crystal	space group	functional	result
MnK₂P	P4/nmm	DFT-r2SCAN	formation energy -0.48 eV/atom
AlTaC2	R-3m	PET-MAD-S 1.6 (machine-learned potential)	shear modulus (Hill average) 171.0 GPa; Young's modulus (Hill average) 418.5 GPa; elastic constant C11 523.3 GPa; elastic constant C12 121.7 GPa; elastic constant C13 111.5 GPa; elastic constant C33 534.9 GPa
AuAg₂Ca₃PSb₂	Pm	PET-OMat-S (machine-learned potential)	shear modulus (Hill average) 26.67 GPa; Young's modulus (Hill average) 68.84 GPa; highest zone-centre vibration of the computed cell 223.0 cm⁻¹; energy of mixing from Ca3Ag3PSb2 and Ca3Au3PSb2 in the P-6 structure 3.150 meV/atom
Bi₂Sr₃Si₃O₁₂	P3̄	HSEsol	computed band gap 4.41 eV